DFT results

When WAlO4 in No. 47 is calculated with GGA-PBEsol, the volume of the conventional unit cell is 122.8 Å³, the number of atoms in the cell is 12 and the volume per atom is 10.24 Å³.
We ran HSE on wurtzite gallium monoarsenide in No. 186 and found that its volume of the conventional unit cell (4 atoms) is 91.75 Å³.
We ran BEEF-vdW on ZrMoN in Pmn21 and found that its volume of the conventional unit cell is 83.74 Å³ and its number of atoms in the cell is 6.
We ran WC on Cd2Nb2O7 in Fd-3m and found that its volume of the conventional unit cell (88 atoms) is 1120 Å³ and its volume per atom is 12.73 Å³.
We ran mBEEF on Ag2ZnSiS4 in No. 82 and found that its volume of the conventional unit cell is 338.2 Å³ and its number of atoms in the cell is 16.
We ran MS2 on chromium(III) nitride in No. 139 and found that its volume of the conventional unit cell is 35.62 Å³ and its number of atoms in the cell is 4.
We ran GGA-PBEsol on RuNiCu in No. 107 and found that its volume of the conventional unit cell is 70.86 Å³, its number of formula units Z is 2 and its volume per atom is 11.81 Å³.
When MgAl2Te4 in No. 38 is calculated with r2SCAN+rVV10, the volume of the conventional unit cell is 451.8 Å³ and the number of formula units Z is 2.